Simulation summary

When Ba3Sn2Ge2 [Immm] is calculated with r2SCAN, the unscreened free-electron (Drude) plasma energy is 2.80 eV, the minimum unscreened ħω_p over polarizations is 1.44 eV, the energy of the lowest plasmon mode is 10.57 eV, the fraction of incident sunlight absorbed by an opaque specimen is 57 %, the daylight transmittance of a 10 nm film is 32 % and the hyperbolic spectral bandwidth Δ(ħω) is 0.09 eV.
When Rh2IrZn5 [I4/mmm, tetragonal] is calculated with r2SCAN, the elastic stiffness constant C11 is 236 GPa, the elastic stiffness constant C12 is 159 GPa, the elastic stiffness constant C13 is 162 GPa, the elastic stiffness constant C33 is 228 GPa, the elastic stiffness constant C44 is 115 GPa and the elastic stiffness constant C66 is 116 GPa.
When TiAs [P63/mmc] is calculated with LAK, the density is 5.75 g/cc and the DOS(EF) is 0.47 per eV per atom.
When Tl3SbS4 [P-1, triclinic] is calculated with r2SCAN+rVV10 and r2SCAN, the frequency of the most intense IR-active phonon is 154 cm^-1, the integrated IR intensity (strongest peak) is 377 km/mol, the total infrared intensity is 2492 km/mol and the maximum polar-mode LO frequency ωLO is 382 cm^-1.